Simulation summary

When Ag5SeF2 (space group Cm) is calculated with r²SCAN, the elastic constant C46 is 3.9 GPa.
We ran r²SCAN on Mg2Pd2Au3 (space group C2/m) and found that its elastic constant C11 is 178 GPa, its elastic constant C12 is 118 GPa, its elastic constant C13 is 95.4 GPa, its elastic constant C22 is 155 GPa, its elastic constant C23 is 102 GPa and its elastic constant C33 is 182 GPa.
When Ba2SmNbO6 (space group Fm-3m) is calculated with r²SCAN, the elastic constant C11 is 295 GPa, the elastic constant C12 is 70.0 GPa and the elastic constant C44 is 55.7 GPa.
When monoclinic Ca3Mg2Ga4 (space group C2/m, #12) is calculated with r²SCAN, the elastic constant C44 is 37.3 GPa, the elastic constant C55 is 26.4 GPa, the elastic constant C66 is 43.4 GPa, the elastic constant C15 is -7.9 GPa, the elastic constant C25 is 2.2 GPa and the elastic constant C35 is -9.9 GPa.
When monoclinic Sr2GaSnN (space group P21/m, #11) is calculated with r²SCAN+rVV10, the elastic constant C46 is 4.0 GPa.
When triclinic K2Ca4Si8O21 (space group P-1, #2) is calculated with r²SCAN, the elastic constant C24 is -5.0 GPa, the elastic constant C25 is 6.3 GPa, the elastic constant C26 is 2.7 GPa, the elastic constant C34 is 6.9 GPa, the elastic constant C35 is -8.5 GPa and the elastic constant C36 is -4.6 GPa.
When Ba2Ag3AuZn4 (space group P-4m2) is calculated with r²SCAN, the elastic constant C11 is 87.7 GPa, the elastic constant C12 is 28.5 GPa, the elastic constant C13 is 46.1 GPa, the elastic constant C33 is 72.0 GPa, the elastic constant C44 is 20.8 GPa and the elastic constant C66 is 4.0 GPa.
We ran r²SCAN+rVV10 on monoclinic CH4N5Cl (space group Cc, #9) and found that its elastic constant C44 is 7.5 GPa, its elastic constant C55 is 10.3 GPa, its elastic constant C66 is 4.3 GPa, its elastic constant C15 is -7.7 GPa, its elastic constant C25 is -4.1 GPa and its elastic constant C35 is -9.5 GPa.
When orthorhombic Y2Ga2GeSi (space group Amm2, #38) is calculated with r²SCAN, the elastic constant C44 is 65.4 GPa, the elastic constant C55 is 45.5 GPa and the elastic constant C66 is 30.8 GPa.
When CoIrTe4 (space group P2/m) is calculated with r²SCAN+rVV10, the elastic constant C11 is 55.6 GPa, the elastic constant C12 is 32.4 GPa, the elastic constant C13 is 33.5 GPa, the elastic constant C22 is 129 GPa, the elastic constant C23 is 64.7 GPa and the elastic constant C33 is 133 GPa.
We ran r²SCAN on orthorhombic Au2CuSi (space group Imm2, #44) and found that its elastic constant C11 is 103 GPa, its elastic constant C12 is 113 GPa, its elastic constant C13 is 94.8 GPa, its elastic constant C22 is 255 GPa, its elastic constant C23 is 113 GPa and its elastic constant C33 is 190 GPa.
When Cu6ZnGa2 (space group C2/m) is calculated with r²SCAN, the elastic constant C46 is -6.7 GPa.